DFT results

Q: What does PBE+U give for FeBr₂ (P-3m1, trigonal)?
A: The ΔH_f is -0.76 eV atom⁻¹.
As measured, FeBr2 (P-3m1) has a formation enthalpy of -251.1 kJ/mol (CdI2 type).

Task: estimate the r2SCAN result for Ba10SrCa6 (C2/m).
Answer: average Ba Bader charge 0.45 e, average Sr Bader charge 0.52 e and average Ca Bader charge -0.84 e

Task: estimate the r2SCAN result for the (112) surface of LiMgGaP2 (Fdd2).
Answer: E_surf 0.73 J m-2

Task: estimate the PBEsol result for InGaNAs (Pmn2₁, orthorhombic).
Answer: Debye temperature from elastic constants 334.1 K